Computed values

crystal  symmetry  functional  remark  magnetic moment [μB per formula unit]
LaCeBr6  P-6  rSCAN  -  1.00
Mo2NiC2  I4/mmm  r²SCAN  -  0.00
TiV2CrN4  Cmmm, orthorhombic  SOGGA  doubtful  0.34
CeMgF6  R-3, rhombohedral  r²SCAN  -  0.00
Mn2FeAl3  C2/m, monoclinic  r²SCAN  -  0.00
Li2AgF6  C2/m, monoclinic  r²SCAN  -  0.00
CaCoMnGe2  I-4m2, tetragonal  GGA-PBEsol  -  2.36
MnHg8P14S  Cm, monoclinic  r2SCAN+rVV10  -  0.00
Ga2Si2As2TeSe  P3m1, trigonal  vdW-DF3-opt2  -  0.00
Y6Co13Cu5  Amm2, orthorhombic  r²SCAN  the magnetic order is undecided  15.85
La2Co5B4  C2/m, monoclinic  r²SCAN  -  4.07
iron oxyfluoride  P42/m, tetragonal  r2SCAN+U  -  0.00
MgF6  I4/mmm, tetragonal  r²SCAN  -  0.00
Y4Mg3Cu  P4/mmm  r²SCAN  -  0.00
ScCrO3  Pnma  r²SCAN  not the ground state  3.0
BeB2N2  Pnnm, orthorhombic  r²SCAN  -  0.00
Cs2CdTe2  Ibam  r2SCAN+rVV10  -  0.00
MnFe  Cm, monoclinic  r²SCAN  -  0.00
Ca3SnSe4  P4/mmm, tetragonal  r2SCAN+rVV10  -  0.00
K3Ag3Sb2  I-43m  r²SCAN  -  0.00
PbNd4Te3  Cmmm, orthorhombic  r²SCAN  4f moments left out  0.00
HoNi2Al5  Immm, orthorhombic  revTPSS  4f moments left out  0.00
molybdenum monoarsenide  P-6m2, hexagonal  r²SCAN  -  0.00
Hf2TaCo20B6  Fm-3m, cubic  r²SCAN  -  24.53
Sr2GaV2O9  P21/m  r2SCAN+U  -  0.00
UNI  P4/nmm, tetragonal  MS1  -  2.00
La4SnGe  P21/m, monoclinic  r²SCAN  -  0.00
Y2MnCoO6  P-6m2  HSE  not the ground state  6.0
Li2MgIr  F-43m, cubic  r²SCAN  -  0.00
CuZn2GaSe4  Pmn21, orthorhombic  r²SCAN  -  0.00
B2 MnRh  -  GGA-PBEsol  other calculations of this phase find no net moment  4.04
Gd2GaAlO6  Cm, monoclinic  GGA-PBEsol  another spin order may be lower  14.0